[r2SCAN+rVV10] MnPS3 [C2/m]: calculated band gap of the monolayer = 2.07 eV
[hybrid DFT (HSE06)] AgCrBr4 [P2/m, #10]: calculated band gap of the monolayer = 1.58 eV
[hybrid DFT (HSE06)] GaS [P6_3/mmc, #194]: calculated band gap of the monolayer = 3.26 eV
[hybrid DFT (HSE06)] B2S3 [R-3c, #167]: calculated band gap of the monolayer = 2.84 eV
[hybrid DFT (HSE06)] ordered Zr0.5Ti0.5Br2 [Cm, #8]: calculated band gap of the monolayer = 1.15 eV
[hybrid DFT (HSE06)] PbIn2F4 [I4/mmm, #139]: calculated band gap of the monolayer = 3.38 eV
[hybrid DFT (HSE06)] Tl2SnTeO6 [P-31c, #163]: calculated band gap of the monolayer = 4.02 eV
[hybrid DFT (HSE06)] InCrS3 [Cmc2_1, #36]: calculated band gap of the monolayer = 2.33 eV
[hybrid DFT (HSE06)] VOF3 [P2_1/c, #14]: calculated band gap of the monolayer = 5.49 eV